Calculated properties

Sr2CoFeO6 in P4/mmm by r2SCAN meta-GGA -> net moment per formula unit 6.32 μB
NaCl-type rhodium monohydride by r2SCAN meta-GGA -> total spin moment 0.7 μB per formula unit
Ta16CdMg7O48 in Fmmm, No. 69 by HSE06 hybrid DFT -> total spin moment 0.00 μB per formula unit
Ca4Ga6O12(O2) in R3m by HSE06 hybrid DFT -> net magnetic moment 0.00 μB/formula unit
Pd3Mg2Tm3 in P6_3/mcm, No. 193 by r2SCAN meta-GGA (remark: 4f moments left out) -> net magnetic moment 0.00 μB per formula unit
UHg2Cs2Br6 in C2/m, No. 12 by r²SCAN+rVV10 -> total spin moment per formula unit 2.00 μB
CuPtMg2 in Fm-3m, No. 225 by GGA-PBEsol -> magnetic moment 0.00 μB/formula unit
Th2Cu2In in P4/mbm by r2SCAN meta-GGA -> total spin moment 0.00 μB/formula unit